Calculations on NaYb₂F₇ (Cmm2, orthorhombic) with r2SCAN meta-GGA yield a total magnetic moment of 0.00 μB per formula unit.

Calculations on Sr₂TiCrO₆ (P4/mmm, tetragonal) with RPBE (remark: other calculations of this phase find no net moment) yield a total magnetic moment of 2.0 μB per formula unit.

With SCAN, we obtain for Nb₃MoO₈ (Cmmm, orthorhombic) (remark: doubtful: the cells may be in different spin or electronic states, so their differences needn't come from the stated change; another spin order may be lower) a total magnetic moment of 3.01 μB per formula unit.

Calculations on LiNO₃ (lithium nitrate) (R3̄, rhombohedral) with r²SCAN+rVV10 yield a total magnetic moment of 0.00 μB per formula unit.

With r2SCAN meta-GGA, we obtain for BaPdSi₃ (I4mm, tetragonal) a total magnetic moment of 0.00 μB per formula unit.

With r²SCAN+rVV10, we obtain for BiSc2F3 (P-1) a total magnetic moment of 0.00 μB per formula unit.

With r2SCAN meta-GGA, we obtain for CsAlCrO₄ (Imm2, orthorhombic) a total magnetic moment of 0.00 μB per formula unit.

Calculations on LiPt2Al (P4/mmm) with r2SCAN meta-GGA yield a total magnetic moment of 0.00 μB per formula unit.

Calculations on LaRhSb (Pnma, orthorhombic) with r²SCAN+rVV10 yield a total magnetic moment of 0.00 μB per formula unit.

With r2SCAN meta-GGA, we obtain for AgNiRhF₆ (P4₂nm, tetragonal) (remark: other calculations of this phase find no net moment) a total magnetic moment of 2.00 μB per formula unit.

With LDA+U, we obtain for Li₂Co₃F₈ (R3̄m, rhombohedral) (remark: another spin order may be lower) a total magnetic moment of 9.00 μB per formula unit.

With r²SCAN+rVV10, we obtain for Rb₇Mn₁₂Sb₁₂ (C2/m, monoclinic) a total magnetic moment of 0.00 μB per formula unit.

With r2SCAN meta-GGA, we obtain for PdB3 (P-3) a total magnetic moment of 0.00 μB per formula unit.

Calculations on MgCoCr₄O₈ (I4̄m2, tetragonal) with r²SCAN+U yield a total magnetic moment of 0.00 μB per formula unit.

With revTPSS, we obtain for VPtS2Se2 (P-3m1) (remark: another spin order may be lower) a total magnetic moment of 1.29 μB per formula unit.

Calculations on Mn2NiPtS4O16 (C2/m) with TASK (remark: another spin order may be lower) yield a total magnetic moment of 10.00 μB per formula unit.

Calculations on SiP2O7 (P21/c) with r²SCAN+rVV10 yield a total magnetic moment of 0.00 μB per formula unit.

With r2SCAN meta-GGA, we obtain for TaVN₂ (P4/mmm, tetragonal) (remark: another spin order may be lower) a total magnetic moment of 2.06 μB per formula unit.

Calculations on Ba₃Ge₄Se (Pnma, orthorhombic) with r2SCAN meta-GGA yield a total magnetic moment of 0.00 μB per formula unit.

With r²SCAN+rVV10, we obtain for CdBiP (C2, monoclinic) a total magnetic moment of 0.00 μB per formula unit.

Calculations on CoFeO(PO₄) (Pnma, orthorhombic) with r²SCAN+U yield a total magnetic moment of 0.00 μB per formula unit.

With r2SCAN meta-GGA, we obtain for Li₃Cu₃Zn₂Al₆SeS₁₃ (P1, triclinic) a total magnetic moment of 0.00 μB per formula unit.

Calculations on Y₅Ni₁₀Al₂ (Imm2, orthorhombic) with r2SCAN meta-GGA yield a total magnetic moment of 0.00 μB per formula unit.

With HSE06 hybrid DFT, we obtain for La₂AlO₃N (I4mm, tetragonal) a total magnetic moment of 0.00 μB per formula unit.